First-principles data

Calculations on Aurivillius-phase PbBi₂Nb₂O₉ [Cmc2₁] with r²SCAN (remark: signs depend on the cell's orientation) yield an e15 of 2.63 C/m2, an e24 of 6.18 C/m2, an e31 of 1.35 C/m2, an e32 of 3.28 C/m2 and an e33 of 5.32 C/m2.
With r²SCAN+rVV10 and r²SCAN, we obtain for CdZnTe2 [R3m] (remark: signs depend on the cell's orientation) an e15 of -0.02 C/m2, an e22 of 0.00 C/m2, an e31 of -0.02 C/m2 and an e33 of 0.03 C/m2.